Computed values

hexagonal La2PdP2 (space group P63/mmc), pressurized to 1.5 GPa by r2SCAN -> D(E) averaged from about 0.2 eV below to about 0.2 eV above E_F 0.240 states/eV per atom
tetragonal La2Ni3MnSi4 (space group P-4m2), using the La2Ni3MnGe4 cell parameters by LDA -> D(E) averaged from about 0.2 eV below to about 0.2 eV above E_F 0.631 states/eV per atom, highest spin moment of any atom 2.668 Bohr magnetons
Si2Ge3C (space group Cm) by HSE06 -> D(E) averaged from about 0.2 eV below to about 0.2 eV above E_F 0.030 states/eV per atom
tetragonal CaVMnP2 (space group I-4m2) by PBEsol -> D(E) averaged from about 0.2 eV below to about 0.2 eV above E_F 0.680 states/eV per atom, highest spin moment of any atom 2.047 Bohr magnetons, magnetocrystalline anisotropy energy (positive for an easy axis) 0.049 meV per atom, K_u 0.505 MJ/m³, μ_orb of the most magnetic element 0.023 Bohr magnetons
Ta2W3Co4 (space group P-3m1), on the lattice of Ta2W3Mo4 by PBEsol -> D(E) averaged from about 0.2 eV below to about 0.2 eV above E_F 0.833 states/eV per atom, spin polarisation of the electronic states near the Fermi level 10.59 %, highest spin moment of any atom 1.555 Bohr magnetons
In3Al2Sb3As2 (space group R3m), at 1.5 GPa by AM05 -> D(E) averaged from about 0.2 eV below to about 0.2 eV above E_F 0.034 states/eV per atom
VAu (space group P4/mmm), -1.5% uniaxial strain along [001] by r2SCAN (remark: doubtful) -> D(E) averaged from about 0.2 eV below to about 0.2 eV above E_F 1.247 states/eV per atom, uniaxial stress (+ tensile, − compressive) -0.754 GPa
ReB2-type ruthenium diboride by r²SCAN+SOC -> D(E) averaged from about 0.2 eV below to about 0.2 eV above E_F 0.339 states/eV per atom
TaNiSi (space group F-43m) by HSE12s -> D(E) averaged from about 0.2 eV below to about 0.2 eV above E_F 0.503 states/eV per atom, Fermi velocity averaged over the Fermi surface 5.194 10⁵ m/s, VRH shear modulus G 84.69 GPa, modulus of elasticity (Hill average) 223.8 GPa, stiffness matrix element C11 312.0 GPa, stiffness matrix element C12 156.8 GPa
TaW (space group Cmme) by r2SCAN -> D(E) averaged from about 0.2 eV below to about 0.2 eV above E_F 0.676 states/eV per atom, Fermi velocity averaged over the Fermi surface 6.022 10⁵ m/s, VRH shear modulus G 96.16 GPa, modulus of elasticity (Hill average) 256.1 GPa, Hill-averaged Poisson ratio 0.332, v_L (polycrystal) 4.617 km s⁻¹
Ti4C3N (space group Pm-3m) by HISS -> D(E) averaged from about 0.2 eV below to about 0.2 eV above E_F 0.144 states/eV per atom
cubic PdCoIn2 (space group Fm-3m) by PBEsol+SOC -> D(E) averaged from about 0.2 eV below to about 0.2 eV above E_F 0.679 states/eV per atom, highest spin moment of any atom 0.873 Bohr magnetons, largest orbital moment magnitude on any atom 0.095 Bohr magnetons
PdInNiSn2 (space group P3m1), on the lattice of PdAuNiSn2 by PBEsol -> D(E) averaged from about 0.2 eV below to about 0.2 eV above E_F 0.501 states/eV per atom
monoclinic tungsten diarsenide (WAs2) (space group C2/m) by r²SCAN+rVV10 -> D(E) averaged from about 0.2 eV below to about 0.2 eV above E_F 0.392 states/eV per atom
CaLa, (110) film, about 10 Å thick ({100} on the underlying cubic axes), with Ba for the outermost Ca by PBEsol -> D(E) averaged from about 0.2 eV below to about 0.2 eV above E_F 1.687 states/eV per atom
tetragonal Ti4IrAg (space group P4/mmm), pressurized to 2 GPa by vdW-DF3-opt2 -> D(E) averaged from about 0.2 eV below to about 0.2 eV above E_F 0.533 states/eV per atom
tetragonal Cr8Ir (space group I4/mmm) by AM05 -> D(E) averaged from about 0.2 eV below to about 0.2 eV above E_F 1.056 states/eV per atom
rock-salt titanium carbide (space group Fm-3m), under uniaxial strain of +1.5% in the [110] direction by r2SCAN -> D(E) averaged from about 0.2 eV below to about 0.2 eV above E_F 0.130 states/eV per atom, E_strain 3.031 meV per atom, uniaxial stress (+ tensile, − compressive) 6.580 GPa
trigonal Fe6CAs2 (space group P-31m), pressurized to 10 GPa by r2SCAN -> D(E) averaged from about 0.2 eV below to about 0.2 eV above E_F 0.762 states/eV per atom, spin polarisation of the electronic states near the Fermi level -35.17 %, highest spin moment of any atom 2.159 Bohr magnetons
tetragonal Lu4FeZn3 (space group P4/mmm) by LDA -> D(E) averaged from about 0.2 eV below to about 0.2 eV above E_F 0.799 states/eV per atom
monoclinic Bi2AsSe2 (space group C2/m), using the Sb2AsSe2 cell parameters by SOGGA -> D(E) averaged from about 0.2 eV below to about 0.2 eV above E_F 0.090 states/eV per atom
(110) tetragonal Pt5Pd3 surface (space group P4/mmm), 9.8 Å thick layer by HSEsol -> D(E) averaged from about 0.2 eV below to about 0.2 eV above E_F 0.994 states/eV per atom
VAl2Mo2C5 (space group R3m) by LAK -> D(E) averaged from about 0.2 eV below to about 0.2 eV above E_F 0.393 states/eV per atom
hexagonal PbHgSeTe (space group P-6m2) by rVV10 -> D(E) averaged from about 0.2 eV below to about 0.2 eV above E_F 0.180 states/eV per atom
tetragonal LuCoPO (space group P4/nmm), +0.75% biaxial strain parallel to (001) by LDA -> D(E) averaged from about 0.2 eV below to about 0.2 eV above E_F 0.395 states/eV per atom, spin polarisation of the electronic states near the Fermi level -3.67 %, highest spin moment of any atom 0.401 Bohr magnetons
hcp gold (space group P63/mmc), under uniaxial strain of +1% in the [11-20] direction by HSE06 -> D(E) averaged from about 0.2 eV below to about 0.2 eV above E_F 0.260 states/eV per atom, Fermi velocity averaged over the Fermi surface 14.36 10⁵ m/s
NaNiO2 (space group P21/c), (010) surface, 7.5 Å film by r2SCAN -> D(E) averaged from about 0.2 eV below to about 0.2 eV above E_F 0.259 states/eV per atom, spin polarisation of the electronic states near the Fermi level 99.84 %, highest spin moment of any atom 1.498 Bohr magnetons
tetragonal ZrNb4Co (space group P4/mmm) by r²SCAN+rVV10 -> D(E) averaged from about 0.2 eV below to about 0.2 eV above E_F 1.223 states/eV per atom
monoclinic Hf2TiTe6 (space group C2/m), -1% biaxial strain parallel to (100) by r²SCAN+D3(BJ) -> D(E) averaged from about 0.2 eV below to about 0.2 eV above E_F 0.262 states/eV per atom, E_strain 1.062 meV per atom, half-trace of the in-plane stress tensor (compression negative) -0.538 GPa
rhombohedral PuPt (space group R-3m) by LDA (VWN) (remark: not the ground state) -> D(E) averaged from about 0.2 eV below to about 0.2 eV above E_F 2.352 states/eV per atom, Fermi velocity averaged over the Fermi surface 2.417 10⁵ m/s, spin polarisation of the electronic states near the Fermi level 35.32 %, highest spin moment of any atom 3.804 Bohr magnetons
In2GaTe3 (space group P-3m1), -1% biaxial strain in the (0001) plane by LDA -> D(E) averaged from about 0.2 eV below to about 0.2 eV above E_F 0.394 states/eV per atom
InBPAs (space group Pmm2) by r2SCAN -> D(E) averaged from about 0.2 eV below to about 0.2 eV above E_F 0.021 states/eV per atom, VRH shear modulus G 53.24 GPa, modulus of elasticity (Hill average) 133.9 GPa, Hill-averaged Poisson ratio 0.258, empirical-model Hv 8.039 GPa, v_L (polycrystal) 5.683 km s⁻¹